Computed values

Crystal; Space group; Case; Method; Formation energy E_f [eV]
Cl1 Sb1 Se1; P2₁/m; neutral selenium-on-chlorine antisite defect (SeCl), 24-atom simulation cell, with respect to the elemental phases; MACE-MPA-0+D3(BJ) (machine-learned potential); 1.17